Computed values

| compound | symmetry | theory | result |
|---|---|---|---|
| NbRuBi | No. 216 | PET-MAD-S 1.6 (machine-learned potential) | conventional cell volume 245.7 Å³; number of formula units Z 4 |
| RbTbSe₂ | No. 166 | vdW-DF3-opt2 | volume of the conventional unit cell (hexagonal axes, Z = 3) 361.4 Å³ |
| Cs₂TlI₃ | No. 164 | r2SCAN | unit-cell volume 271.7 Å³; number of formula units Z 1; volume per atom 45.29 Å³ |
| K₂Li₂AsBr | No. 160 | PBEsol | cell volume V (hexagonal axes) 586.9 Å³; number of atoms in the cell 18 |
| BaAu₂Si | No. 141 | r2SCAN | unit cell volume 462.1 Å³; number of formula units Z 4; volume per atom 28.88 Å³ |
| RbV₂SbO₈ | No. 62 | r2SCAN | unit-cell volume 726.2 Å³; number of formula units Z 4 |
| CdGaSbTe | No. 160 | r2SCAN+rVV10 | volume of the unit cell (hexagonal axes) 377.3 Å³; number of formula units Z 3; volume per atom 31.44 Å³ |
| InGa₅Sc₂N₈ | No. 111 | PBEsol | cell volume V 200.4 Å³; number of formula units Z 1 |
| NaO | No. 131 | AM05 | volume of the conventional unit cell 66.90 Å³; number of atoms in the cell 4 |
| Ca₃CdO₄ | No. 221 | r2SCAN | cell volume V 108.5 Å³; number of atoms in the cell 8 |
| InGa₂N₃ | No. 44 | MACE-MPA-0+D3(BJ) (machine-learned potential) | conventional cell volume (12 atoms) 151.9 Å³ |
| TaW2Ru | C2/m | LDA | unit cell volume 122.4 Å³; number of formula units Z 2 |
| C20H26Cl4F2N8P4 | P-1 | r2SCAN+rVV10 | unit cell volume (Z = 1) 659.2 Å³; volume per atom 10.30 Å³ |
| CaCuGa₂ | No. 63 | r2SCAN | unit cell volume 295.7 Å³; number of atoms in the cell 16 |
| Hf₃TiS₈ | No. 115 | MACE-MPA-0+D3(BJ) (machine-learned potential) | unit cell volume 231.9 Å³; number of atoms in the cell 12 |
| Ca₃Pt | No. 63 | r2SCAN+rVV10 | volume of the unit cell 483.4 Å³; number of atoms in the cell 16 |
| V₃InC | No. 63 | r2SCAN | volume of the conventional unit cell 273.6 Å³; number of formula units Z 4; volume per atom 13.68 Å³ |
| Ta3Mo5 | Imm2 | r2SCAN | cell volume 262.3 Å³; number of formula units Z 2 |
| alpha-ZnP2 | P43212 | LDA | unit cell volume (Z = 8) 454.2 Å³ |
| Nb2RuAg | P4/mmm | MS-PBEl | unit cell volume 64.80 Å³; number of atoms in the cell 4; volume per atom 16.20 Å³ |
| NbMo5 | P2/m | PBE | cell volume V 96.74 Å³; number of atoms in the cell 6 |
| CuBiO₂ | No. 11 | r2SCAN+rVV10 | cell volume V 125.6 Å³; number of atoms in the cell 8 |
| Mg2HgSTe2 | Imm2 | LDA | cell volume 348.4 Å³; number of atoms in the cell 12; volume per atom 29.03 Å³ |
| HfTi₂In | No. 123 | PET-OMat-S (machine-learned potential) | cell volume V (4 atoms) 77.29 Å³; volume per atom 19.32 Å³ |